Computed values

Formula, Space group, Method, Result
InPaV2O8, I-4, r²SCAN, indium 5s occupation number per atom 0.5; occupied In 5s band centre relative to the VBM -7.35 eV; indium 5p occupation number per atom 0.7; occupied In 5p band centre relative to the VBM -6.08 eV; protactinium 6d occupation number per atom 1.5; occupied Pa 6d band centre relative to the VBM -6.12 eV
cubic YbHg, Pm-3m, r²SCAN, average Bader charge of Yb 1.33 e; average Bader charge of Hg -1.33 e